Simulation summary

Hf4SnS9Se [P3m1], at 6 GPa by HSE06+D3 => volume change -13.38 %
Pd₆Si [No. 123], at a pressure of 4 GPa by DFT-r2SCAN => volume change -2.101 %
Cs₂PbCl₂At₂ [No. 139], at a pressure of 3 GPa by DFT-r2SCAN => volume change -13.29 %
K₂MgCl₂I₂ [No. 139], at a pressure of 1 GPa by DFT-HSE06 => volume change -4.875 %